Calculated properties

Calculations on cubic intermetallic WMn in Pm-3m, cubic with PET-OMat-S (machine-learned potential) (remark: not the ground state) yield a unit cell volume (Z = 1) of 27.00 Å³ and a volume per atom of 13.50 Å³.

With SCAN, we obtain for tetragonal lead titanium niobium oxide (Pb2TiNbO6) in P4/mmm, tetragonal a unit cell volume of 127.7 Å³, a number of atoms in the cell of 10 and a volume per atom of 12.77 Å³.

With DFT (r2SCAN), we obtain for trigonal MgBr2 (magnesium bromide) in P-3m1, trigonal a unit cell volume of 83.52 Å³, a number of atoms in the cell of 3 and a volume per atom of 27.84 Å³.

With r2SCAN+rVV10, we obtain for trigonal TaMoSe2Te2 in P3m1, trigonal a unit cell volume of 144.6 Å³ and a number of formula units Z of 1.

Calculations on Ba5SnS6 in C2/m with DFT (PBEsol) yield a unit cell volume (Z = 2) of 730.5 Å³.

With optB88-vdW, we obtain for orthorhombic intermetallic Sc3NiZn2 in Cmmm, orthorhombic a unit cell volume of 206.8 Å³ and a number of atoms in the cell of 12.

Calculations on cubic mercury scandium selenide (HgSc2Se4) in Fd-3m, cubic with r2SCAN+rVV10 yield a unit cell volume (56 atoms) of 1424 Å³.

Calculations on hexagonal B6P5N in P-62m, hexagonal with rev-vdW-DF2 yield a unit cell volume (Z = 1) of 188.5 Å³ and a volume per atom of 15.71 Å³.